- cubic Ti3BPb in Pm-3m: DFT-LDA electronic DOS in a window of about ±0.2 eV centered on the Fermi energy 0.734 states/eV per atom
- gamma-tellurium dioxide: r2SCAN meta-GGA me* 0.72 m₀
- monoclinic Na3Tl5S8 in C2: r2SCAN meta-GGA E_f -0.59 eV atom⁻¹
- TaAl in Pm-3m: WC cell volume per atom 16.5 Å³/atom